{"formula": "Zr5Pd6Sn9 intermetallic", "sg": "Pnna", "case": "(001) facet", "xc": "DFT-r2SCAN", "DFT-r2SCAN CO adsorption energy [eV]": -0.07}
{"formula": "lanthanum magnesium oxide (La2MgO4)", "sg": "Pbam", "xc": "DFT-r2SCAN", "bulk modulus K [GPa]": 126}
{"formula": "La6Sb2AsTe3", "sg": "P-1", "xc": "DFT-r2SCAN", "a [angstrom]": 4.559, "cell parameter along the b axis [angstrom]": 9.184, "cell parameter along the c axis [angstrom]": 10.26}
{"formula": "scandium iridium indium silicide (Sc2Ir5InSi2)", "sg": "P4/mbm", "xc": "DFT-r2SCAN", "absolute value of eQV_zz/h at the indium nucleus [MHz]": 29.6, "maximum indium nuclear quadrupole resonance (NQR) frequency [MHz]": 4.93, "Vzz(Si) [×10²¹ V/m²]": -1.98}
{"formula": "sodium calcium ruthenium oxide (NaCa3RuO6)", "sg": "R-3c", "xc": "DFT-r2SCAN", "magnetization M [Bohr magnetons per atom]": 0.00}
{"formula": "ZrAuZn intermetallic", "sg": "P-6m2", "xc": "DFT-r2SCAN", "elastic constant C11 [GPa]": 254, "elastic constant C12 [GPa]": 100, "elastic constant C13 [GPa]": 86.6, "elastic constant C33 [GPa]": 163, "elastic constant C44 [GPa]": 35.8}
{"formula": "barium palladium oxide (BaPdO2)", "sg": "Cmcm", "case": "neutral O-site vacancy (V_O), oxygen chemical potential at its upper limit", "xc": "DFT-r2SCAN", "ΔEf [eV]": 3.19}
{"formula": "RbBS3", "sg": "P2_1/c", "case": "T = 600 K", "xc": "DFT-r2SCAN", "median free path of the heat carriers [nm]": 2.1, "median group velocity of heat-carrying phonons [km s⁻¹]": 1.9, "median lifetime of heat-carrying phonons [ps]": 1.1}
{"formula": "Zn3CuO", "sg": "Pm-3m", "xc": "BEEF-vdW", "cell volume per atom [Å3/atom]": 14.6}
{"formula": "Zr2AtBr5", "sg": "Amm2", "xc": "r2SCAN shifted to the HSE06 gap + spin-orbit coupling", "calculated energy difference ΔE (absorption onset minus band gap) [eV]": 0.22, "direct-transition absorption onset at α = 10 × 10⁴ cm⁻¹ [eV]": 1.16, "photovoltaic efficiency limit of a 0.5 μm film from direct optical transitions [%]": 21.7}
{"formula": "BiZn4Sb7O16", "sg": "P1", "xc": "r2SCAN+rVV10 with the gap of HSE06, with independent particles", "extinction coefficient κ of the film at a wavelength of 193 nm": 1.21, "film n at 193 nm": 2.01}
{"formula": "SiO2", "sg": "I-43m", "xc": "DFT-r2SCAN", "dimensionless Fröhlich coupling strength for electrons": 1.95, "polaron binding energy E_pol (electron) [meV]": 208, "effective mass of the electron polaron [m₀]": 0.91, "hole Fröhlich parameter αh": 6.31, "effective LO phonon energy ħω_LO [meV]": 104}
{"formula": "lead zirconium oxide (PbZrO3)", "sg": "P4mm", "case": "p-type carriers", "xc": "r2SCAN + spin-orbit coupling", "thermoelectric power at room temperature and a carrier density of 1e+18 cm⁻³ [uV/K]": 509, "thermoelectric power at room temperature and a carrier density of 1e+19 cm⁻³ [uV/K]": 313, "thermoelectric power at room temperature and a carrier density of 1e+20 cm⁻³ [uV/K]": 134, "thermoelectric power at room temperature and a carrier density of 1e+21 cm⁻³ [uV/K]": 40}
{"formula": "magnesium aluminum oxide (Mg3Al14O24)", "sg": "Cm", "case": "F substituting for O (F_O), Wyckoff site 2a, (x, y, z) = (0.27, 0, 0.63), atomic chemical potentials minimizing the defect formation energy", "xc": "r2SCAN with HSE06 band edges", "remark": "further charges may be stable", "formation energy ΔEf with the Fermi level at the center of the bandgap [eV]": -0.81}
{"formula": "R-3m Ca2PI(10-14) deposited on F-43m ZnS(110)", "xc": "r2SCAN+rVV10 with HSE06 band edges", "band offset VBM(Ca2PI) − VBM(ZnS) [eV]": 1.25, "band offset CBM(Ca2PI) − CBM(ZnS) [eV]": 0.17}
{"formula": "lithium cobalt nitride (Li8CoN3)", "sg": "C2/m", "xc": "DFT-r2SCAN", "cobalt 3d occupation number per atom": 7.6, "occupied Co 3d band center relative to the valence band maximum [eV]": -1.86, "nitrogen 2p occupation number per atom": 4.8, "occupied N 2p band center relative to the valence band maximum [eV]": -2.50}